Cs2Li2CeS4 (C2/m) by r2SCAN+rVV10 => average net Bader charge per Cs atom 0.79 e, average net Bader charge per Li atom 0.87 e, average net Bader charge per Ce atom 1.96 e, average net Bader charge per S atom -1.32 e
L21 Au2MnAl by r²SCAN => average net Bader charge per Au atom -1.36 e, average net Bader charge per Mn atom 0.97 e, average net Bader charge per Al atom 1.75 e
pyrite-type RuS2 (Pa-3) by r²SCAN => average net Bader charge per Ru atom 0.67 e, average net Bader charge per S atom -0.33 e
Tl2Cu2ThTe4 (C2/m) by r2SCAN+rVV10 => average net Bader charge per Tl atom 0.50 e, average net Bader charge per Cu atom 0.19 e, average net Bader charge per Th atom 1.99 e, average net Bader charge per Te atom -0.84 e
TiRhPdSn (I-4m2) by r²SCAN => average net Bader charge per Ti atom 1.44 e, average net Bader charge per Rh atom -0.93 e, average net Bader charge per Pd atom -0.75 e, average net Bader charge per Sn atom 0.25 e
YPdCuZn (R3m) by r²SCAN => average net Bader charge per Y atom 1.71 e, average net Bader charge per Pd atom -1.17 e, average net Bader charge per Cu atom -0.58 e, average net Bader charge per Zn atom 0.03 e
La2NH3 (C2/m) by r²SCAN => average net Bader charge per La atom 1.88 e, average net Bader charge per N atom -1.69 e, average net Bader charge per H atom -0.69 e
ScZrSi (P-62m) by r²SCAN => average net Bader charge per Sc atom 1.36 e, average net Bader charge per Zr atom 0.94 e, average net Bader charge per Si atom -2.30 e